Computed values

tetragonal VGe2 [I4/mmm, No. 139]
functional: r²SCAN
conventional cell volume (6 atoms): 86.86 Å³
volume per atom: 14.48 Å³

tetragonal ordered Ta0.5Nb0.5Ru [P4/mmm, No. 123]
functional: GGA-PBE
conventional cell volume: 64.57 Å³
number of atoms in the cell: 4

Ag4PbZn7In4Te16 [I-4]
functional: HSEsol
conventional cell volume: 2002 Å³
number of formula units Z: 2

hexagonal NbWSe4 [P-6m2, No. 187]
functional: rev-vdW-DF2
conventional cell volume (6 atoms): 130.4 Å³

tetragonal TbCrO4 [I41/a, No. 88]
functional: r2SCAN+U
conventional cell volume (24 atoms): 283.7 Å³

tetragonal La2ScGaO6 [P4/mmm, No. 123]
functional: SevenNet-l3i5 (machine-learned potential)
conventional cell volume: 127.5 Å³
number of atoms in the cell: 10

tetragonal AlBAs2 [P-4m2, No. 115]
functional: r2SCAN+D3(BJ)-ATM
volume of the conventional unit cell (8 atoms): 142.9 Å³

monoclinic Cd4SSe2Te [Cm, No. 8]
functional: GGA-PBEsol
unit cell volume (16 atoms): 457.5 Å³

tetragonal Sr2YGa2S6F [P-421m, No. 113]
functional: r2SCAN+rVV10
volume of the unit cell (Z = 2): 601.0 Å³

hexagonal ErNbN2 [P63/mmc, No. 194]
functional: r²SCAN
unit-cell volume (8 atoms): 95.28 Å³
volume per atom: 11.91 Å³

tetragonal SrMg6In2 [P4/mmm, No. 123]
functional: HSE
conventional cell volume: 233.5 Å³
number of atoms in the cell: 9
volume per atom: 25.94 Å³

rhombohedral TlBiSe2 [R-3m, No. 166]
functional: r2SCAN+rVV10
unit cell volume (hexagonal axes, 12 atoms): 353.8 Å³